Li2LaScTe4 (lithium lanthanum scandium telluride) [P2/m, #10], at the lattice parameters of Li2LaYTe4 by GGA-PBEsol (remark: doubtful) → static dielectric constant 31
alpha-P3N5 [C2/c] by r²SCAN → static dielectric constant 8; vs measured: P3N5 (amorphous): static permittivity 4.4 (film, 298 K, plasma-deposited, independent of frequency)
thallium trifluoride [Pnma, #62] by r²SCAN → static dielectric constant 13
LiCoF4 (lithium cobalt fluoride) [P21/c, #14] by r2SCAN+U and HSE06 → static dielectric constant 8
Cs3WO3F3 [R3, #146] by GGA-PBEsol → static dielectric constant 9
Rb3FeS3 (rubidium iron sulfide) [P21/c, #14] by r2SCAN+rVV10 and HSE06 → static dielectric constant 9
Cs2DyCl5 (cesium dysprosium chloride) [Pnma, #62] by r2SCAN and r2SCAN+rVV10 (remark: has imaginary modes) → static dielectric constant 7
indium titanate [Pnma, #62] by r²SCAN → static dielectric constant 23
elpasolite Cs2NaInF6 by r²SCAN → static dielectric constant 7
Sr2HfPtO6 (strontium hafnium platinum oxide) [C2/m, #12], +3% (001) biaxial strain by GGA-PBEsol → static dielectric constant 24
LaPbSbO6 [P312, #149], under biaxial strain of +2% in the (11-20) plane, other dimensions fixed by GGA-PBEsol → static dielectric constant 18
barium tetragermanate-type BaSi4O9 [P321, #150] by r²SCAN → static dielectric constant 9
monoclinic NiP2 [C2/c] by r²SCAN → static dielectric constant 24
NbO2I [Pnma, #62] by r2SCAN and r2SCAN+rVV10 → static dielectric constant 14
ordered Bi2Te2.5S0.5 [Cm, #8] by r2SCAN and r2SCAN+rVV10 → static dielectric constant 82
Zn3MoN4 [Pmn21] by r²SCAN → static dielectric constant 14